| crystal | symmetry | functional | result |
|---|---|---|---|
| rhombohedral AlBiO3 | No. 167 | MACE-MPA-0 (machine-learned potential) | cell volume (hexagonal axes, 30 atoms) 335.1 Å³; volume per atom 11.17 Å³ |
| tetragonal O6Sr2TiZr | No. 123 | PW91 | unit cell volume 134.7 Å³; number of formula units Z 1; volume per atom 13.47 Å³ |
| tetragonal PRh3Y | No. 107 | DFT-r2SCAN | cell volume V 163.4 Å³; number of atoms in the cell 10 |
| orthorhombic Al2Cu2PtRh | No. 42 | DFT-HSE06 | unit cell volume 346.6 Å³; number of formula units Z 4; volume per atom 14.44 Å³ |
| CsRbH2 | P4/mmm | DFT-PBEsol | unit cell volume 114.6 Å³; number of formula units Z 1 |
| ScNi4Al8 | I4/mmm | DFT-r2SCAN | cell volume 358.0 Å³; number of atoms in the cell 26 |
| tetragonal Al2O6Se | No. 136 | DFT-r2SCAN | unit cell volume (Z = 2) 159.8 Å³ |
| orthorhombic LuO3Y | No. 62 | DFT-r2SCAN | unit cell volume 269.4 Å³; number of formula units Z 4; volume per atom 13.47 Å³ |
| orthorhombic tungsten diboride | No. 59 | DFT-HSE06 | cell volume V (6 atoms) 56.62 Å³ |
| rhombohedral KScSe2 | No. 166 | r2SCAN+rVV10 | cell volume (hexagonal axes, 12 atoms) 308.3 Å³ |
| MgVO3 | Pnma | r2SCAN+U | unit cell volume (Z = 4) 190.6 Å³ |
| tetragonal BaIn2Y | No. 123 | PET-OMAD-S (machine-learned potential) | cell volume V (Z = 1) 122.2 Å³ |
| monoclinic Cd6SeTe5 | No. 8 | DFT (LDA) | cell volume 780.4 Å³; number of formula units Z 2; volume per atom 32.52 Å³ |
| hexagonal AsC2InV4 | No. 187 | DFT-PBEsol | volume of the unit cell 97.96 Å³; number of atoms in the cell 8 |
| monoclinic Br5ILi2Te | No. 8 | r2SCAN+D3(BJ) | unit cell volume (Z = 2) 521.7 Å³ |
| chalcopyrite copper aluminium diselenide | No. 122 | PET-OMAD-S (machine-learned potential) | volume of the conventional unit cell (16 atoms) 340.7 Å³ |
| B3Se | P-3m1 | r2SCAN+rVV10 | unit cell volume (8 atoms) 108.8 Å³; volume per atom 13.60 Å³ |
| CaTiSb2 | R3m | AM05 | unit cell volume (hexagonal axes) 311.5 Å³; number of formula units Z 3; volume per atom 25.96 Å³ |
| monoclinic germanium monophosphide | No. 12 | MACE-MPA-0+D3(BJ) (machine-learned potential) | cell volume 497.5 Å³; number of atoms in the cell 24 |
| hexagonal AuIn | No. 194 | DFT-HSE06 | volume of the unit cell (Z = 2) 90.15 Å³; volume per atom 22.54 Å³ |
| tetragonal InLi2PTe | No. 123 | DFT-r2SCAN | volume of the unit cell (5 atoms) 108.8 Å³ |
| monoclinic Fe2MoO6 | No. 14 | r2SCAN+U | conventional cell volume (36 atoms) 426.6 Å³ |
| tetragonal InSn | No. 141 | PET-MAD-S 1.6 (machine-learned potential) | volume of the unit cell 212.5 Å³; number of formula units Z 4 |
| orthorhombic S5Sc8SeSn2 | No. 71 | DFT-HSE06 | unit cell volume 634.7 Å³; number of formula units Z 2 |